r2SCAN+rVV10 predicts that Fm-3m RbI(100) on Fd-3m Si(100), fit 3 has an interfacial work of separation of 0.326 J/m², a closest atomic contact across the interface of 3.04 Å and an interface dipole Δ of -2.40 eV.

r2SCAN+rVV10 predicts that rock salt-type MgO(110) covered by NiAl(110) (remark: this method failed a lab check: a work of adhesion's change between two substrates) has an interfacial work of separation of 2.02 J/m², a work of adhesion Wad (at most 2γ_metal) of 2.02 J/m² and a contact angle of 89 deg.

r2SCAN+rVV10 gives ThO2(110) grown on La2TiO5(001) an interfacial work of separation of 2.44 J/m², a closest atomic contact across the interface of 1.97 Å and an interface dipole Δ of -0.193 eV.

r2SCAN+rVV10 gives NbO2(121) grown on CsS(010) an interfacial work of separation of 1.12 J/m², a closest atomic contact across the interface of 2.29 Å and an interface dipole Δ of 1.62 eV.

r2SCAN+rVV10 gives HfPdSn(110) grown on FeGa3(101) an interfacial work of separation of 2.99 J/m² and a closest atomic contact across the interface of 2.37 Å.

r2SCAN+rVV10 predicts that Si3Ge(210) [diamond structure (310)] grown on Pb2ZrTiO6(100) [perovskite (110)] has an interfacial work of separation of 1.84 J/m², a closest atomic contact across the interface of 1.68 Å and an interface dipole Δ of 2.87 eV.

r2SCAN+rVV10 gives wurtzite-type GaN(11−20) covered by Ag(111) (remark: this method failed its lab check) an interfacial work of separation of 1.23 J/m², a work of adhesion Wad (at most 2γ_metal) of 1.23 J/m² and a contact angle of 90 deg.

r2SCAN+rVV10 gives Te(10-10) grown on Al4C3(0001) an interfacial work of separation of 0.42 J/m², a closest atomic contact across the interface of 2.89 Å and an interface dipole Δ of 0.16 eV.

r2SCAN+rVV10 gives Lu2O3(110) grown on cubic ZnS(110) an interfacial work of separation of 1.50 J/m², a closest atomic contact across the interface of 1.94 Å and an interface dipole Δ of -2.36 eV.

r2SCAN+rVV10 predicts that CdSnP2(110) grown on InP(110) has an interfacial work of separation of 1.63 J/m², a closest atomic contact across the interface of 2.52 Å and an interface dipole Δ of 0.0419 eV.

r2SCAN+rVV10 gives AgCu2PS4(010) grown on HfS2(0001) an interfacial work of separation of 0.29 J/m², a closest atomic contact across the interface of 3.42 Å and an interface dipole Δ of -0.01 eV.

r2SCAN+rVV10 predicts that TiAlN2(001) [rock salt (100)] grown on FeAl3Si2(001) has an interfacial work of separation of 2.46 J/m², a closest atomic contact across the interface of 2.02 Å and a work function difference (TiAlN2 minus FeAl3Si2) of -2.51 eV.